Simulation summary

Crystal & Symmetry & System & Method & Electronic DOS in a window of about ±0.2 eV centered on the Fermi energy [states/eV per atom] \\
\hline
trigonal WMo3N4 & P-3m1, #164 & biaxially strained by +4.5% in the (0001) plane & optB88-vdW & 0.439 \\
η-AuSn4 & Ccce, #68 & - & PBEsol & 0.451 \\